Simulation summary

Zn$_2$Ge$_2$AsP$_3$ in C2, #5 by r²SCAN => Fröhlich electron-phonon coupling parameter for holes 0.118, E$_b$ (hole polaron) 5.0 meV, effective LO phonon energy ħω_LO 42 meV
Ca6Te5 in C2/m by r²SCAN+rVV10 and r²SCAN => Fröhlich electron-phonon coupling parameter for holes 2.00, E$_b$ (hole polaron) 47 meV, hole-polaron mass m$_{pol}$ 3.6 m₀, effective LO phonon energy ħω_LO 23 meV
NaCuZrS3 in Cmcm by r²SCAN => Fröhlich electron-phonon coupling parameter for holes 2.15, E$_b$ (hole polaron) 68 meV, hole-polaron mass m$_{pol}$ 1.3 m₀, effective LO phonon energy ħω_LO 32 meV
hafnium tungstate in P2$_1$3, #198 by r²SCAN => Fröhlich electron-phonon coupling parameter for holes 7.54, effective LO phonon energy ħω_LO 54 meV